DFT results

According to SCAN+rVV10, Cu7Co2 (P-31m) (remark: another spin order may be lower) has a magnetic moment of 3.36 μB/formula unit.

At the r2SCAN meta-GGA level, ZrPd3Zn2H (P4/mmm) shows a magnetic moment of 0.00 μB/formula unit.

At the r2SCAN meta-GGA level, Co2VSi (Fm-3m) shows a magnetic moment of 3.0 μB/formula unit.

According to r2SCAN meta-GGA, CoAsO4 (Cmmm) has a magnetic moment of 0.00 μB/formula unit.

At the HSE06 hybrid DFT level, Cd2TeSe (Pna2_1) shows a magnetic moment of 0.00 μB/formula unit.

At the r2SCAN meta-GGA level, SrCaSi4 (I-4m2) shows a magnetic moment of 0.00 μB/formula unit.

According to r2SCAN meta-GGA, Sc5Sb4Te (Immm) has a magnetic moment of 0.00 μB/formula unit.

According to r2SCAN+rVV10, Np2LiNa3Te6 (C2/m) has a magnetic moment of 6.0 μB/formula unit.

At the r2SCAN meta-GGA level, WB6 (Pm-3m) shows a magnetic moment of 3.49 μB/formula unit.

According to r2SCAN meta-GGA, SrGeIrO6 (P312) (remark: the magnetic order is undecided) has a magnetic moment of 0.00 μB/formula unit.

According to r2SCAN meta-GGA, Ti7HfBaO3N7 (I4/mmm) has a magnetic moment of 0.00 μB/formula unit.

According to r2SCAN meta-GGA, Co2Mn3CrGe2 (P-4m2) has a magnetic moment of 4.93 μB/formula unit.

At the r2SCAN meta-GGA level, WNiLi4O6 (C2) (remark: the magnetic order is undecided) shows a magnetic moment of 0.00 μB/formula unit.

At the HSE06 hybrid DFT level, In3Ag12Fe (P4/mmm) (remark: another spin order may be lower) shows a magnetic moment of 3.06 μB/formula unit.

According to r2SCAN meta-GGA, Ti4Ta7Mn (P42/mmc) has a magnetic moment of 1.10 μB/formula unit.

According to r2SCAN+rVV10, AlGaIn2Te4 (P3m1) has a magnetic moment of 0.00 μB/formula unit.

According to r2SCAN meta-GGA, PdF4 (Fdd2) has a magnetic moment of 0.00 μB/formula unit.

At the HSE06 hybrid DFT level, V4GaS8 (F-43m) shows a magnetic moment of 5.00 μB/formula unit.

According to r2SCAN meta-GGA, NiCoB (Pnma) has a magnetic moment of 1.61 μB/formula unit.

At the r2SCAN meta-GGA level, LuRuH3 (Pm-3m) shows a magnetic moment of 0.00 μB/formula unit.

According to HSE06 hybrid DFT, InLi3P2 (Cmce) has a magnetic moment of 0.00 μB/formula unit.

According to PBE0, HgMgCs2F6 (Fm-3m) has a magnetic moment of 0.00 μB/formula unit.

At the r2SCAN meta-GGA level, Sn5InPt3 (Imm2) shows a magnetic moment of 0.00 μB/formula unit.

At the AM05 level, TiFe (Pm-3m) shows a magnetic moment of 0.00 μB/formula unit.

At the r2SCAN meta-GGA level, La3Pt4 (R-3) shows a magnetic moment of 0.00 μB/formula unit.

According to HSE06 hybrid DFT, CdMgS2 (P-4m2) has a magnetic moment of 0.00 μB/formula unit.

According to HSEsol, Y4Si2BrCl3 (P3m1) has a magnetic moment of 0.00 μB/formula unit.

According to r2SCAN meta-GGA, LiNbO3-type ULiO3 has a magnetic moment of 0.00 μB/formula unit.

According to r2SCAN meta-GGA, CaSiN2 (P2_12_12_1) has a magnetic moment of 0.00 μB/formula unit.

At the r2SCAN+U level, FeSi2O6 (C2/c) shows a magnetic moment of 0.00 μB/formula unit.

According to HSE06 hybrid DFT, Mn7MgS4Se4 (P3m1) (remark: not the ground state) has a magnetic moment of 35.00 μB/formula unit.

According to r2SCAN meta-GGA, Ca6CBi2 (P4/mmm) has a magnetic moment of 0.00 μB/formula unit.